Computed values

r2SCAN gives potassium cyanamide [C2/m] a phonon cut-off frequency ν$_{max}$ of 2098 cm⁻¹, a highest long-wavelength LO phonon frequency ω$_{LO}$ of 2098 cm⁻¹, a first moment of the normalized phonon density of states of 419 cm⁻¹, a first-moment Debye temperature of 804 K, a largest gap in the vibrational density of states (VDOS) of 721 cm⁻¹ and a ZPE of 77.9 meV atom⁻¹.
HSE06 gives HfSi$_{3}$C$_{4}$ [Amm2] (Imm2 order with 42% unlike pairs) a calculated VBM–CBM gap of 1.8 eV.
r2SCAN+U shifted to the HSE06 gap gives LiMnF$_{4}$ [P2$_{1}$/c] a direct absorption onset at α = 1 μm⁻¹ of 3.84 eV, a calculated absorption onset relative to the band gap of 0.10 eV, a direct absorption onset at α = 10 μm⁻¹ of 4.10 eV, a linear absorption coefficient (direct transitions, 589 nm) of 0.00 per μm and an ideal solar cell efficiency for a 0.5 μm thick absorber with direct absorption only of 0.2 %.
r2SCAN with HSE06 band edges gives interstitial O in PtP2O6 [Pmna] (in the growth that favours it most) (remark: further charges may be stable) a formation energy for E$_{F}$ in the middle of the band gap of 1.74 eV.
r2SCAN+rVV10 gives Cs$_{2}$PaSeI$_{5}$ [I4mm] an occupied Se 4p band centre relative to the VBM of -0.62 eV, a 5p orbital population per I atom (occupied states) of 5.3 and an occupied I 5p band centre relative to the VBM of -1.76 eV.
r2SCAN predicts that Mg$_{8}$Ir$_{2}$In [C2/m] has a reflectivity at 450 nm of 66 %, a reflectivity at 550 nm of 65 %, a reflectivity at 633 nm of 69 % and a reflectivity at 650 nm of 69 %.
r2SCAN with HSE06 band edges predicts that an O vacancy defect in ordered Hf$_{0.75}$Zr$_{0.25}$O$_{2}$ [P-1] (site 2i at 0.43 0.35 0.83) (remark: further charges may be stable) has a spectral width of the emission at T = 300 K (h⁺ capture, initial q = +1) of 0.64 eV.
r2SCAN predicts that CuAl$_{5}$ [P4/mmm] has an ε′(633 nm) of -30 and an ε$_{2}$ at 633 nm of 38.
r2SCAN predicts that Sr$_{2}$Pt$_{4}$In$_{3}$Ga [P-4m2] has a volume per atom of 23 A^3/atom.
r2SCAN gives Sr$_{4}$SnN$_{4}$ [P-1] a B$_{0}$ of 74 GPa.
r2SCAN+rVV10 predicts that Dy(OH)$_{2}$Cl [P2$_{1}$/m] has an inverse volume compressibility of 45.6 GPa.
r2SCAN + spin-orbit coupling predicts that ordered Mg$_{0.2}$Cd$_{0.8}$Te [R3m] has a σ$_{aa}$/τ at zero doping and T = 600 K of 3.4e-05 ×10¹⁸ per Ω m s and a σ$_{aa}$/τ at zero doping and T = 900 K of 0.0029 ×10¹⁸ per Ω m s.
r2SCAN predicts that Hf$_{5}$Fe$_{3}$ [P4/mmm] has a d$_{NN}$(Hf–Fe) of 2.70 Å.
r2SCAN+D3(BJ)-ATM predicts that a Ca-on-Na substitution in double perovskite NaLa$_{2}$RuO$_{6}$ (1 in 4) (remark: not the ground state) has a net magnetic moment of the simulation cell (spin only) of 11 Bohr magnetons and a maximum site-projected spin moment of 1.717 Bohr magnetons.
r2SCAN predicts that TiP$_{2}$S$_{6}$ [Fdd2] has an index of refraction for a-polarized light of 2.140, an index of refraction for b-polarized light of 2.390 and a refractive index for light polarized along the c axis of 2.718.
r2SCAN predicts that Ni$_{3}$Pt [C2/m] has a rigidity modulus of 98.8 GPa, an elastic modulus of 256 GPa, a Poisson's coefficient ν of 0.30, a calculated density of 12.8 g/cm³, an inverse volume compressibility of 210 GPa and a universal elastic anisotropy index of 0.73.
r2SCAN+U predicts that Zn2MnO3 [Cc] has a d$_{NN}$(Zn–O) of 1.97 Å and a d$_{NN}$(Mn–O) of 2.04 Å.
r2SCAN predicts that La2NiAgZn [P21/m] has a V$_{zz}$(Ni) of 7.98 ×10²¹ V/m², an asymmetry parameter of the electric field gradient at Ni of 0.38, a magnitude of the Ni quadrupole coupling constant of 31.2 MHz, a highest ν$_{NQR}$(Ni) of 16.0 MHz, a V$_{zz}$(Ag) of 9.32 ×10²¹ V/m² and an asymmetry parameter of the electric field gradient at Ag of 0.18.
r2SCAN+U+rVV10 gives TiW$_{2}$O$_{7}$ [P-1] a ΔE$_{f}$ of -2.5 eV/atom.
r2SCAN+rVV10 predicts that K$_{3}$SbSeS$_{3}$ [R3c] has a ΔE$_{f}$ of -1.1 eV/atom.
r2SCAN predicts that Cs2BeTiO4 [F-43m] has a volume per atom of 16 A^3/atom.
r2SCAN gives V$_{2}$AlN [P6$_{3}$/mmc] a volume per atom of 12 A^3/atom.
HSE06 predicts that K3TeF7 [Cm] has a calculated VBM–CBM gap of 5.8 eV.
r2SCAN+rVV10 with HSE06 band edges predicts that a Mg vacancy defect in AgMg$_{2}$AlSe$_{4}$ [I-42m] (remark: further charges may be stable) has a (−2/−1) CTL above the VBM of 1.48 eV and a (−2/−1) CTL below the CBM of 1.43 eV.
r2SCAN with HSE06 band edges gives Al on Ge's site in Sr5Ge2N6 [C2/c] (in equilibrium with the phases into which the crystal would decompose) an E$_{form}$ at the VBM (q = +2) of 0.70 eV and an E$_{form}$ at the VBM (q = -1) of 1.80 eV.
r2SCAN predicts that Ti$_{4}$MnCo$_{3}$ [P4/mmm] has a titanium 3d density of states at the Fermi energy per eV per titanium atom of 0.49, a manganese 3d density of states at the Fermi energy per eV per manganese atom of 0.34 and a cobalt 3d density of states at the Fermi energy per eV per cobalt atom of 0.18.
TM gives a sheet of AgSb2Te4 [R-3m] (1 layer) a WF of 4.8 eV.
r2SCAN gives MgY$_{2}$F$_{8}$ [C2/m] (-1.5% uniaxial strain along [010]) a static relative permittivity of 8.
r2SCAN+rVV10 gives Ba$_{2}$InGa$_{2}$As$_{4}$ [C2/m] a resistivity × MFP, worst axis of 103 ×10⁻¹⁶ Ω m².
r2SCAN+rVV10 predicts that zircon-type NbBO$_{4}$(110) on cubic Si(100) has a shortest distance across the interface of 1.70 Å and an interfacial dipole energy of 1.19 eV.
HSE06 predicts that As on Zr's site in amorphous ZrO2 (mean over sites) (remark: this method failed its lab check; a learned potential made the glass) has a Hubbard correlation energy U_eff of the center with charge 0 of -1.43 eV.
r2SCAN+rVV10 gives R-3m GeSb2Te4(0001) on Pnma CuSbS2(100) a work of separation (WoS) of 0.264 J/m², a shortest distance across the interface of 3.32 Å and an interfacial dipole energy of -0.496 eV.